{"formula": "Cu5Pt", "sg": "C2/m", "xc": "r2SCAN", "unit-cell volume [Å³]": 147.0, "number of atoms in the cell": 12}
{"formula": "Ti6W5Al", "sg": "Immm", "xc": "r2SCAN", "unit-cell volume [Å³]": 384.1, "number of atoms in the cell": 24}
{"formula": "GaCuPt", "sg": "P3m1", "xc": "r2SCAN", "unit-cell volume [Å³]": 41.58, "number of formula units Z": 1, "volume per atom [Å³]": 13.86}
{"formula": "zincblende MgSe", "xc": "r2SCAN", "unit-cell volume (8 atoms) [Å³]": 210.3}
{"formula": "NbMo2", "sg": "Cmcm", "xc": "HISS", "unit-cell volume (12 atoms) [Å³]": 192.7}
{"formula": "ZnNa2SiO4", "sg": "Pc", "xc": "r2SCAN+rVV10", "unit-cell volume [Å³]": 197.1, "number of atoms in the cell": 16}
{"formula": "Au2Ba", "sg": "P6/mmm", "xc": "r2SCAN", "unit-cell volume [Å³]": 85.31, "number of formula units Z": 1, "volume per atom [Å³]": 28.44}
{"formula": "Zn5HgS3Se3", "sg": "P3m1", "xc": "PBEsol", "unit-cell volume [Å³]": 260.9, "number of atoms in the cell": 12}